Simulation summary

compound & space group & system & method & remark & result \\
\hline
fergusonite YNbO4 & C2/c & W on Nb's site & HSE06 hybrid DFT & - & transition level above valence band (+1/0) 3.83 eV; transition level below conduction band (+1/0) 1.41 eV; transition level above valence band (0/-1) 4.64 eV; transition level below conduction band (0/-1) 0.60 eV \\
AlGa₄Sb₅ & R3m, No. 160 & substitutional Si impurity at the Ga site (Si_Ga), site 3a at 0 0 0.6 & HSE06 hybrid DFT & - & transition level above valence band (+1/0) 0.96 eV; transition level below conduction band (+1/0) 0.00 eV \\
PdSeO3 & C2/m & O vacancy, site 8j at 0.22 0.31 0.71 & DD-RSH-CAM & further charges may be stable & transition level above valence band (+1/0) 0.39 eV; transition level below conduction band (+1/0) 3.35 eV \\
HoLi₃Sb₂ & P3̄m1, No. 164 & substitutional Te impurity at the Sb site (Te_Sb) & HSE06 hybrid DFT & 4f levels left out & transition level above valence band (+1/0) 0.14 eV; transition level below conduction band (+1/0) 0.00 eV \\
O₇SeTe₂ & Pmn2₁, No. 31 & native O interstitial (Oᵢ) & HSE06 hybrid DFT & - & transition level above valence band (0/-2) 1.76 eV; transition level below conduction band (0/-2) 2.79 eV \\
Ba₄O₁₀Sn₃ & I4/mmm, No. 139 & substitutional Al impurity at the Sn site (Al_Sn), site 2a at 0 0 0 & r2SCAN with HSE06 band edges & - & transition level above valence band (0/-1) 1.05 eV; transition level below conduction band (0/-1) 2.07 eV \\
monoclinic ZrO2 & P21/c & Ge on Zr's site next to Ti on Zr's site & HSE06 hybrid DFT & the host may rearrange around Ge_Zr–Ti_Zr(+2) & transition level above valence band (+2/+1) 0.34 eV; transition level below conduction band (+2/+1) 4.87 eV \\
RhSb₂ & P2₁/c, No. 14 & substitutional C impurity at the Sb site (C_Sb), site 4e at 0.16 0.14 0.83 & r2SCAN with HSE06 band edges & - & transition level above valence band (+1/0) 0.11 eV; transition level below conduction band (+1/0) 0.01 eV \\
Al₂GaN₃ & Cc, No. 9 & N-on-Al antisite defect (N_Al), site 4a at 0.5 0.08 0.5 & r2SCAN with HSE06 band edges & further charges may be stable & transition level above valence band (+2/+1) 1.19 eV; transition level below conduction band (+2/+1) 3.37 eV; transition level above valence band (+1/-1) 2.54 eV; transition level below conduction band (+1/-1) 2.02 eV; transition level above valence band (-1/-2) 4.21 eV; transition level below conduction band (-1/-2) 0.35 eV \\
S₃SbY & P2₁/m, No. 11 & substitutional N impurity at the S site (N_S), site 2e at 0.46 0.25 0.33 & r2SCAN+rVV10 with HSE06 band edges & - & transition level above valence band (+2/+1) 0.13 eV; transition level below conduction band (+2/+1) 1.25 eV; transition level above valence band (+1/-1) 0.30 eV; transition level below conduction band (+1/-1) 1.08 eV \\
tetragonal YOF & P4/nmm & Zr on Y's site & r2SCAN with HSE06 band edges & - & transition level above valence band (+1/0) 5.12 eV; transition level below conduction band (+1/0) 1.51 eV; transition level above valence band (0/-1) 5.74 eV; transition level below conduction band (0/-1) 0.89 eV \\
orthorhombic SiP & Cmc21 & Ge on P's site, site 4a at 0 0.0 0.64 & r2SCAN+rVV10 with HSE06 band edges & - & transition level above valence band (0/-1) 0.54 eV; transition level below conduction band (0/-1) 1.33 eV \\
orthorhombic N₂SiZn & Pna2₁, No. 33 & H interstitial defect (Hᵢ) & DD-RSH-CAM & - & transition level above valence band (+1/-1) 4.05 eV; transition level below conduction band (+1/-1) 1.44 eV \\
GeO₆SrTe & P312, No. 149 & missing O atom (V_O) & HSE06 hybrid DFT & further charges may be stable & transition level above valence band (+2/+1) 2.22 eV; transition level below conduction band (+2/+1) 2.91 eV; transition level above valence band (+1/0) 2.44 eV; transition level below conduction band (+1/0) 2.69 eV \\
WMoS4 & Cmm2 & Ni on W's site & HSE06 hybrid DFT & - & transition level above valence band (+1/0) 0.05 eV; transition level below conduction band (+1/0) 1.48 eV; transition level above valence band (0/-1) 0.57 eV; transition level below conduction band (0/-1) 0.96 eV; transition level above valence band (-1/-2) 1.09 eV \\
Ba6SnNb4O18 & R-3m & F on O's site, site 18h at 0.16 0.84 0.53 & r2SCAN with HSE06 band edges & further charges may be stable & transition level above valence band (+1/0) 3.94 eV \\
B₂C₂Ca & I4/mcm, No. 140 & substitutional Gd impurity at the Ca site (Gd_Ca) & r2SCAN with HSE06 band edges & further charges may be stable; Its formation energy is below zero at every Fermi level, so either the crystal takes up this defect in bulk, or a competing phase that would limit it isn't listed; 4f levels left out & transition level above valence band (+1/0) 0.97 eV; transition level below conduction band (+1/0) 0.03 eV \\
Ag₂Se₃Si & P2₁/c, No. 14 & substitutional P impurity at the Si site (P_Si) & r2SCAN with HSE06 band edges & further charges may be stable & transition level above valence band (+1/-1) 0.90 eV; transition level below conduction band (+1/-1) 0.78 eV \\
CdSeTe₄Zn₄ & Imm2, No. 44 & H interstitial defect (Hᵢ) & HSE06 hybrid DFT & - & transition level above valence band (+1/-1) 1.17 eV; transition level below conduction band (+1/-1) 0.85 eV \\
FPSrZn & P4/nmm, No. 129 & substitutional O impurity at the F site (O_F) & HSE06 hybrid DFT & - & transition level above valence band (0/-1) 0.05 eV; transition level below conduction band (0/-1) 1.66 eV \\
amorphous LaAlO₃ & - & substitutional B impurity at the Al site (B_Al), mean over sites & HSE06 hybrid DFT & this method failed its lab check; a learned potential made the glass; the carrier often lies away from the defect & transition level above valence band (0/-1) 4.96 eV; transition level below conduction band (0/-1) 0.31 eV \\
HfZrO4 & Pc & vacancy of O next to a vacancy of Zr, an ordered alloy & PBE0 & the host may rearrange around v_O–v_Zr(0) & transition level above valence band (0/-2) 1.89 eV \\
GaN & - & Cr interstitial defect (Crᵢ) & HSE06 hybrid DFT & further charges may be stable & transition level above valence band (+3/+2) 1.40 eV; transition level below conduction band (+3/+2) 1.80 eV; transition level above valence band (+2/+1) 2.46 eV; transition level below conduction band (+2/+1) 0.74 eV \\
As₄Mg₂SiSn & I4̄, No. 82 & substitutional vanadium impurity at the Sn site & r2SCAN+rVV10 with HSE06 band edges & - & transition level above valence band (+1/0) 0.15 eV; transition level below conduction band (+1/0) 1.74 eV; transition level above valence band (0/-1) 0.84 eV; transition level below conduction band (0/-1) 1.05 eV \\